Simulation summary

We ran GGA-PBEsol on Hf2ZrTiN4 in Pmm2 and found that its unit cell volume is 88.48 Å³ and its number of formula units Z is 1.
We ran HSE on Cu4ZnCdGe2S2Se6 in Cm and found that its unit cell volume (32 atoms) is 700.3 Å³.
We ran HSE on Ag2BeSiS4 in I-4 and found that its unit cell volume (16 atoms) is 307.0 Å³.
When α-GeTe in R3m is calculated with PET-OMat-S (machine-learned potential), the volume of the conventional unit cell (hexagonal axes, 6 atoms) is 170.0 Å³ and the volume per atom is 28.34 Å³.
When A15 Cr3Ru is calculated with GGA-PBEsol, the volume of the conventional unit cell (8 atoms) is 95.76 Å³ and the volume per atom is 11.97 Å³.
When YSc2GaN4 in Cm is calculated with SOGGA11, the unit cell volume is 188.8 Å³, the number of atoms in the cell is 16 and the volume per atom is 11.80 Å³.
When CuV4O11 in Cm is calculated with r2SCAN+U, the unit-cell volume is 369.0 Å³ and the number of formula units Z is 2.
When Nb2Pt2Ag5Pd3 in Cm is calculated with HSE, the volume of the unit cell is 391.0 Å³ and the number of formula units Z is 2.
When Mn5Cr3O16 in Cm is calculated with r2SCAN+U, the volume of the unit cell is 490.6 Å³ and the number of formula units Z is 2.
When Zr8Cu2FeNi in P422 is calculated with EAM (force field), the unit-cell volume (12 atoms) is 216.1 Å³.
We ran r²SCAN on MgNi4Zn5 in P4/mmm and found that its unit cell volume is 125.8 Å³ and its number of formula units Z is 1.
When TaNbCr4 in F-43m is calculated with SevenNet-0 (machine-learned potential), the cell volume (24 atoms) is 335.9 Å³.
When PrLuSe3 in Cmcm is calculated with r2SCAN0, the unit cell volume (20 atoms) is 526.6 Å³.
We ran AM05 on TaS in R-3m and found that its unit cell volume (hexagonal axes) is 90.36 Å³ and its number of formula units Z is 3.
We ran GGA-PBE on ZrCoBi in F-43m and found that its conventional cell volume (Z = 4) is 240.2 Å³.
We ran HSE on BaNiRhP2 in I-4m2 and found that its cell volume V is 191.5 Å³ and its number of atoms in the cell is 10.